{"compound": "BP:Be (N_Be = 10^18.45 cm⁻³, T_growth = 1100 °C, anion share = 1)", "method": "Our DFT code (r2SCAN)", "decimal logarithm of the hole number density per cubic centimetre": 18.22, "decimal logarithm of the compensation charge density in cm⁻³": 14.16, "supersaturation expressed as a chemical potential difference [eV]": 0.0765}
{"compound": "tantalum-doped WS₂ with a dopant concentration of 10^20.62 cm⁻³, grown at 1100 °C with anion share 0.75 and a hydrogen partial pressure of 10^0 bar", "method": "HSE06 defect energies with mass action", "remark": "hydrogen from H2 or its compound with the anion, whichever gives it the lower chemical potential", "decimal logarithm of the hole number density per cubic centimetre": 20.62, "supersaturation expressed as a chemical potential difference [eV]": -0.0962}
{"compound": "(Li, Al) co-doped MgTe–40% ZnTe (10^20.6 cm⁻³ Li, 10^20.3 cm⁻³ Al) grown at 1000 °C and anion share 1", "method": "VASP (PBEsol)", "decimal logarithm of the hole number density per cubic centimetre": 19.73, "log10 of the solid solubility limit in atoms/cm³": 21.35, "supersaturation expressed as a chemical potential difference [eV]": -0.149}
{"compound": "C-doped GaAs (10^17.3 cm⁻³) grown at 600 °C with an anion share of 0", "method": "VASP (PBEsol with hybrid band edges)", "decimal logarithm of the hole number density per cubic centimetre": 17.27, "acceptor ionization energy [eV]": 0.0205, "supersaturation expressed as a chemical potential difference [eV]": 0.946}
{"compound": "Si:Zn,P grown at 1100 °C with [Zn] = 10^16.95 cm⁻³ and [P] = 10^16.56 cm⁻³", "method": "HSE (25% exact exchange in Si, 33% in Ge) defect energies with mass action", "decimal logarithm of the hole number density per cubic centimetre": 16.47, "supersaturation expressed as a chemical potential difference [eV]": 0.271}
{"compound": "GaAs:Be (N_Be = 10^20 cm⁻³, T_growth = 900 °C, anion share = 0.4)", "method": "VASP (PBEsol with hybrid band edges)", "decimal logarithm of the hole number density per cubic centimetre": 19.96, "decimal logarithm of the compensation charge density in cm⁻³": 18.54, "supersaturation expressed as a chemical potential difference [eV]": -0.0173}
{"compound": "SnSe:Na (N_Na = 10^18.2 cm⁻³, T_growth = 310 °C, anion share = 1)", "method": "HSE (33% exact exchange) defect energies in mass action", "decimal logarithm of the hole number density per cubic centimetre": 18.29, "supersaturation expressed as a chemical potential difference [eV]": -0.132}
{"compound": "AlSb, doped with 10^18.5 cm⁻³ Si, grown at 900 °C with anion share 0", "method": "VASP (PBEsol with hybrid band edges)", "decimal logarithm of the hole number density per cubic centimetre": 18.49, "acceptor ionization energy [eV]": 0.0288, "log10 of the solid solubility limit in atoms/cm³": 19.36, "supersaturation expressed as a chemical potential difference [eV]": -0.333}
{"compound": "SnS, doped with 10^19.9 cm⁻³ Na, grown at 700 °C with anion share 1 and 10^−2.5 bar of hydrogen, annealed at 275 °C", "method": "VASP (PBEsol)", "remark": "hydrogen from H2 or its compound with the anion, whichever gives it the lower chemical potential", "decimal logarithm of the hole number density per cubic centimetre": 20.23, "acceptor ionization energy [eV]": 0.00140, "decimal logarithm of the compensation charge density in cm⁻³": 14.84, "supersaturation expressed as a chemical potential difference [eV]": -0.337}
{"compound": "CuI, doped with 10^15.1 cm⁻³ Li, grown at 350 °C with anion share 1", "method": "VASP (PBEsol with hybrid band edges)", "decimal logarithm of the hole number density per cubic centimetre": 19.48, "log10 of the solid solubility limit in atoms/cm³": 21.44, "supersaturation expressed as a chemical potential difference [eV]": -0.784}
{"compound": "40% AlSb-alloyed GaSb:Zn (N_Zn = 10^17 cm⁻³, T_growth = 700 °C, anion share = 0.4)", "method": "VASP (PBEsol)", "decimal logarithm of the hole number density per cubic centimetre": 17.64, "acceptor ionization energy [eV]": 0.0184, "decimal logarithm of the compensation charge density in cm⁻³": 14.71, "supersaturation expressed as a chemical potential difference [eV]": -1.13}
{"compound": "magnesium-doped CuGaSe₂ with a dopant concentration of 10^19 cm⁻³, grown at 850 °C with anion and copper shares of 1 and 1 respectively", "method": "VASP (PBEsol with hybrid band edges)", "decimal logarithm of the hole number density per cubic centimetre": 18.37, "acceptor ionization energy [eV]": 0.0408}
{"compound": "1700 °C-grown diamond (C) B-doped to 10^19.65 cm⁻³", "method": "VASP (PBEsol with hybrid band edges)", "decimal logarithm of the hole number density per cubic centimetre": 17.56, "supersaturation expressed as a chemical potential difference [eV]": -0.0774}
{"compound": "CdTe:P (N_P = 10^16.8 cm⁻³, T_growth = 480 °C, anion share = 0.3)", "method": "Our DFT code (r2SCAN)", "decimal logarithm of the hole number density per cubic centimetre": 16.77, "log10 of the solid solubility limit in atoms/cm³": 18.57, "supersaturation expressed as a chemical potential difference [eV]": -0.511}
{"compound": "SnSe with 30% SnS, doped with 10^18.57 cm⁻³ Na, grown at 300 °C with anion share 1", "method": "HSE (33% exact exchange) defect energies in mass action", "decimal logarithm of the hole number density per cubic centimetre": 18.58, "decimal logarithm of the compensation charge density in cm⁻³": 12.41, "log10 of the solid solubility limit in atoms/cm³": 18.84, "supersaturation expressed as a chemical potential difference [eV]": -0.0610}
{"compound": "Ge:Ga ([Ga] = 10^20.55 cm⁻³) grown at 900 °C", "method": "VASP (PBEsol with hybrid band edges)", "decimal logarithm of the hole number density per cubic centimetre": 20.55, "acceptor ionization energy [eV]": 0.00817}
{"compound": "4H-SiC grown at T = 2200 °C with anion share 0.8 and doped with Al to 10^17 cm^-3", "method": "VASP (PBEsol with hybrid band edges)", "decimal logarithm of the hole number density per cubic centimetre": 15.06, "decimal logarithm of the compensation charge density in cm⁻³": 15.24, "log10 of the solid solubility limit in atoms/cm³": 20.33, "supersaturation expressed as a chemical potential difference [eV]": -2.23}
{"compound": "phosphorus-doped CuInSe₂ with a dopant concentration of 10^18 cm⁻³, grown at 600 °C with anion and copper shares of 1 and 0.8 respectively", "method": "VASP (PBEsol)", "decimal logarithm of the hole number density per cubic centimetre": 20.88, "acceptor ionization energy [eV]": 0.0386, "decimal logarithm of the compensation charge density in cm⁻³": 19.88, "supersaturation expressed as a chemical potential difference [eV]": 0.202}
{"compound": "InP:Mg (N_Mg = 10^16.7 cm⁻³, T_growth = 1000 °C, anion share = 0.7)", "method": "VASP (PBEsol with hybrid band edges)", "decimal logarithm of the hole number density per cubic centimetre": 16.65, "decimal logarithm of the compensation charge density in cm⁻³": 15.69, "log10 of the solid solubility limit in atoms/cm³": 19.05, "supersaturation expressed as a chemical potential difference [eV]": -0.804}
{"compound": "WS2 with 10% WSe2, doped with 10^20.56 cm⁻³ Nb, grown at 1100 °C with anion share 0.77 and 10^−4 bar of hydrogen, annealed at 550 °C", "method": "Our DFT code (r2SCAN)", "remark": "hydrogen from H2 or its compound with the anion, whichever gives it the lower chemical potential", "decimal logarithm of the hole number density per cubic centimetre": 20.56, "supersaturation expressed as a chemical potential difference [eV]": -0.239}
{"compound": "MoSe₂:Nb (N_Nb = 10^19.3 cm⁻³, T_growth = 1100 °C, anion share = 0.75)", "method": "Our DFT code (r2SCAN)", "decimal logarithm of the hole number density per cubic centimetre": 18.85, "supersaturation expressed as a chemical potential difference [eV]": -0.953}
{"compound": "GaAs with 30% AlAs, doped with 10^18 cm⁻³ Mg, grown at 800 °C with anion share 0.5", "method": "HSE (33% exact exchange) defect energies in mass action", "decimal logarithm of the hole number density per cubic centimetre": 17.88, "decimal logarithm of the compensation charge density in cm⁻³": 13.58, "supersaturation expressed as a chemical potential difference [eV]": -0.218}
{"compound": "ZnTe doped to 10^17.4 cm⁻³ with phosphorus, grown at 1000 °C in 10^0 bar of hydrogen with the anion chemical potential a fraction 0.43 of the way from the anion-poor to the anion-rich limit, and subsequently annealed at 400 °C", "method": "HSE (33% exact exchange) defect energies in mass action", "decimal logarithm of the hole number density per cubic centimetre": 17.42, "decimal logarithm of the compensation charge density in cm⁻³": 12.75, "supersaturation expressed as a chemical potential difference [eV]": -0.968}
{"compound": "MoS₂:Nb (N_Nb = 10^20.7 cm⁻³, T_growth = 1100 °C, anion share = 0.8)", "method": "Our DFT code (r2SCAN)", "decimal logarithm of the hole number density per cubic centimetre": 20.70, "acceptor ionization energy [eV]": 0.0980, "log10 of the solid solubility limit in atoms/cm³": 20.88, "supersaturation expressed as a chemical potential difference [eV]": -0.139}